First-principles data

Be5TiN4 (Pbcm, orthorhombic) by DFT-r2SCAN => cell volume V (80 atoms) 572.8 Å³, volume per atom 7.160 Å³
Gd3Te2Se (P-3m1, trigonal) by DFT-PBEsol (remark: not the ground state) => cell volume V 163.6 Å³, number of formula units Z 1